First-principles data

stannite Cu2ZnGeSe4 in I-42m by DFT (r2SCAN) → volume of the unit cell 348.2 Å³, number of atoms in the cell 16
monoclinic Mo1 O6 W1 in Pc by r²SCAN+rVV10 → cell volume (16 atoms) 206.7 Å³
monoclinic Br2 Hg3 Te2 in C2 by optB86b-vdW → volume of the unit cell (Z = 2) 461.6 Å³, volume per atom 32.97 Å³
tetragonal Cu1 O2 Sn1 in P4mm by PBE+D3(BJ) → volume of the conventional unit cell 61.17 Å³, number of atoms in the cell 4, volume per atom 15.29 Å³
monoclinic Li2 S3 Sc1 Se1 Y1 in Pm by vdW-DF-cx → conventional cell volume 155.5 Å³, number of formula units Z 1, volume per atom 19.44 Å³
orthorhombic Ga2 In1 Ni3 Ti3 in Amm2 by hybrid DFT (HSE06) → cell volume (Z = 2) 258.0 Å³, volume per atom 14.33 Å³
tetragonal N1 Na1 Zn1 in P4/nmm by DFT (r2SCAN) → unit cell volume (Z = 2) 75.30 Å³
tetragonal Co4 Mn3 in I4/mmm by DFT (r2SCAN) → unit cell volume 163.5 Å³, number of formula units Z 2
tetragonal Mg7 Mn1 O8 in P4/mmm by DFT (PBEsol) → volume of the conventional unit cell (16 atoms) 152.5 Å³
monoclinic Ba2 Cd1 Sr1 Te4 in P2/m by DFT (PBEsol) → cell volume (8 atoms) 293.0 Å³
tetragonal Cu2 O7 Th1 Ti2 in P4_22_12 by hybrid DFT (HSE06) → cell volume V 598.6 Å³, number of formula units Z 4, volume per atom 12.47 Å³
BiGaO3 in R3c by hybrid DFT (HSE06) → cell volume (hexagonal axes, 30 atoms) 365.7 Å³
monoclinic S1 Se1 Si1 Sn2 Te2 in Cm by PET-OMat-S (machine-learned potential) → unit cell volume (Z = 2) 506.1 Å³, volume per atom 36.15 Å³
orthorhombic Ba1 Si1 in Cmcm by PET-OMat-S (machine-learned potential) → volume of the conventional unit cell (Z = 4) 255.9 Å³, volume per atom 31.98 Å³
B2 NiMn by MEAM (force field) → cell volume V (Z = 1) 23.36 Å³
tetragonal Au1 In3 Sb4 in I-42m by DFT (PBEsol) → volume of the unit cell (Z = 2) 528.9 Å³
monoclinic C2 Ce1 Fe1 in Cc by DFT (PBEsol) → cell volume 196.4 Å³, number of atoms in the cell 16
cubic Ir2 Yb1 in Fd-3m by DFT (r2SCAN) → cell volume V (Z = 8) 425.5 Å³
orthorhombic Hf3 O8 Si1 in Cmmm by CHGNet 0.3.0 (machine-learned potential) → volume of the unit cell (Z = 2) 274.7 Å³, volume per atom 11.45 Å³
trigonal Co2 Cu1 Ti3 in P-3m1 by PET-OMat-S (machine-learned potential) → unit cell volume 81.29 Å³, number of atoms in the cell 6
Sc4Ru2CdZn in P4/mmm by r²SCAN+rVV10 → unit cell volume 287.0 Å³, number of formula units Z 2
orthorhombic Al1 In1 N2 in Pmn2_1 by DFT (PBEsol) → cell volume 101.6 Å³, number of formula units Z 2
tetragonal Cu2 Lu1 O2 Sc1 Se2 in P4mm by DFT (r2SCAN) → unit cell volume 122.7 Å³, number of formula units Z 1
monoclinic As1 Os1 P1 in P2/m by DFT (PBEsol) → unit cell volume 94.43 Å³, number of atoms in the cell 6
antiperovskite Lu3InN by DFT (r2SCAN) → conventional cell volume 101.0 Å³, number of formula units Z 1, volume per atom 20.19 Å³
cubic O8 Sc7 Y1 in Fm-3m by DFT (r2SCAN) → cell volume (64 atoms) 725.1 Å³, volume per atom 11.33 Å³
rhombohedral Cd1 Se2 Zn1 in R3m by Stillinger-Weber (force field) → unit cell volume (hexagonal axes) 300.9 Å³, number of formula units Z 3
tetragonal Co1 O6 Ti1 Y2 in P4/mmm by MACE-MPA-0 (machine-learned potential) → unit cell volume 115.3 Å³, number of formula units Z 1
ScPtAs in F-43m by DFT (r2SCAN) → unit cell volume (Z = 4) 230.5 Å³, volume per atom 19.21 Å³
hexagonal Se8 Ta2 W1 Zr1 in P-6m2 by r²SCAN+D3(BJ) → conventional cell volume (Z = 1) 270.7 Å³
LiCaBi in Pnma by HSE06+D3 → cell volume V (Z = 4) 285.4 Å³
rock-salt NaBr in Fm-3m by DFT (LDA) → volume of the unit cell (Z = 4) 194.3 Å³